Calculated properties

When CaMnSi2O6 [C2/c] is calculated with r2SCAN+U, the magnetic moment is 0.00 μB per formula unit.
When KLi7Mn2O6 [No. 12] is calculated with r2SCAN, the magnetic moment is 0.00 μB per formula unit.
When B2 CoFe [No. 221] is calculated with PBE, the magnetic moment is 4.54 μB per formula unit.
We ran LDA on CoAg [No. 65] (remark: another spin order may be lower) and found that its magnetic moment is 1.65 μB per formula unit.
When BeSnP2 [No. 122] is calculated with r2SCAN, the magnetic moment is 0.00 μB per formula unit.
We ran r2SCAN on Bi4Ta2O11 [P-1] and found that its magnetic moment is 0.00 μB per formula unit.
We ran PBEsol on NbMoO5 [No. 38] (remark: doubtful; another spin order may be lower) and found that its magnetic moment is 0.61 μB per formula unit.
When Al2GeO4F2 [No. 136] is calculated with r2SCAN, the magnetic moment is 0.00 μB per formula unit.